EAM (force field) run on Ag4PtCu3 [C2/m] finished: volume of the conventional unit cell (Z = 2) = 238.7 Å³
DFT (PBEsol) run on HfBiZn [P4/mmm, no. 123] finished: volume of the conventional unit cell (6 atoms) = 131.7 Å³
PET-OMat-S (machine-learned potential) run on ordered Ba0.5Sr0.5BiO3 [Cm, no. 8] finished: volume of the conventional unit cell (20 atoms) = 334.5 Å³
DFT (PBEsol) run on ZrPtSi2 [Cmcm, no. 63] finished: volume of the conventional unit cell = 259.0 Å³, number of formula units Z = 4
r2SCAN meta-GGA run on Li2UTi2Se6 [C2/m, no. 12] finished: volume of the conventional unit cell = 489.9 Å³, number of atoms in the cell = 22
r2SCANh run on Ti2PoO6 [C2/m, no. 12] finished: volume of the conventional unit cell = 221.6 Å³, number of formula units Z = 2
SevenNet-0 (machine-learned potential) run on B2PAs [P-4m2, no. 115] finished: volume of the conventional unit cell = 51.34 Å³, number of atoms in the cell = 4
PBE+D3(BJ) run on Al4TeSeS2 [P3m1, no. 156] finished: volume of the conventional unit cell = 194.5 Å³, number of formula units Z = 1, volume per atom = 24.31 Å³
optB88-vdW run on Ti5Nb [Pmmm, no. 47] (remark: doubtful: it relaxed to a cell whose proportions differ from the given one's by over 8%) finished: volume of the conventional unit cell (6 atoms) = 103.8 Å³
DFT-LDA run on KNa4CuO2Se [P4/mmm] finished: volume of the conventional unit cell = 175.9 Å³, number of atoms in the cell = 9, volume per atom = 19.54 Å³
r2SCAN meta-GGA run on LiTi3O4 [Pm-3m, no. 221] finished: volume of the conventional unit cell = 74.40 Å³, number of formula units Z = 1
r2SCAN+U+rVV10 run on CsPb2VBr8 [P-1, no. 2] finished: volume of the conventional unit cell (Z = 1) = 398.0 Å³, volume per atom = 33.17 Å³
PET-OMat-S (machine-learned potential) run on HfSiSe [P4/nmm] finished: volume of the conventional unit cell = 110.5 Å³, number of formula units Z = 2, volume per atom = 18.42 Å³
r2SCAN+rVV10 run on Mg2Sc2Te5 [Cm, no. 8] finished: volume of the conventional unit cell (Z = 8) = 2103 Å³
non-SCC DFTB (tight binding) run on rutile-type SiO2 finished: volume of the conventional unit cell = 44.88 Å³, number of formula units Z = 2, volume per atom = 7.480 Å³
r2SCAN meta-GGA run on Pd4CuAl [Cmmm, no. 65] finished: volume of the conventional unit cell (12 atoms) = 168.1 Å³, volume per atom = 14.01 Å³